Simulation summary

r2SCAN meta-GGA run on Nb₆Ru₅Cu in Immm, No. 71 finished: electrons per atom (filled shells, Nb 4d) = 4.1, band centre from the Fermi level (filled shells, Nb 4d) = -2.94 eV, electrons per atom (filled shells, Ru 4d) = 7.3, band centre from the Fermi level (filled shells, Ru 4d) = -3.11 eV, electrons per atom (filled shells, Cu 3d) = 9.6, band centre from the Fermi level (filled shells, Cu 3d) = -3.51 eV
r2SCAN meta-GGA run on CaEuNCl in R3m, No. 160 finished: electrons per atom (filled shells, Cl 3p) = 5.6, band centre from the valence band top (filled shells, Cl 3p) = -6.72 eV
r2SCAN+rVV10 run on Rb₂Tl₂SnBr₆ in C2/m, No. 12 finished: electrons per atom (filled shells, Rb 4p) = 6.0, band centre from the valence band top (filled shells, Rb 4p) = -10.17 eV, electrons per atom (filled shells, Tl 6s) = 2.0, band centre from the valence band top (filled shells, Tl 6s) = -4.02 eV, electrons per atom (filled shells, Tl 6p) = 0.8, electrons per atom (filled shells, Sn 5s) = 1.9
r2SCAN+rVV10 run on K₂CuSnCl₅ in Cmc2₁, No. 36 finished: electrons per atom (filled shells, Sn 5p) = 1.4, electrons per atom (filled shells, Cl 3p) = 5.6, band centre from the valence band top (filled shells, Cl 3p) = -3.88 eV